{"compound": "KCaFe4As4", "space_group": "P4/mmm", "method": "GGA-PBE", "unit cell volume [Å³]": 188.4, "number of formula units Z": 1, "volume per atom [Å³]": 18.84}
{"compound": "SnGaZn2Cu4La2", "space_group": "C222", "method": "PET-MAD-S 1.6 (machine-learned potential)", "volume of the unit cell [Å³]": 373.9, "number of formula units Z": 2}